Simulation summary

Task: estimate the r²SCAN+rVV10 result for V(110) bonded to CaF2(110).
Answer: film–substrate separation 2.29 Å

Task: estimate the DFT (r2SCAN) result for the (010) surface of AgGaSeS [Cc] (ending in AgSe over Ga).
Answer: mean of the two principal surface stresses (tension positive) 0.5 N/m